DFT results

Bi1 O6 Ru1 Ti1 [P312] was studied in HSE06, where its HSE06 band gap reduction on ferromagnetic spin alignment equals 0.46 eV and its HSE06 band gap Eg for ferromagnetic ordering equals 1.00 eV.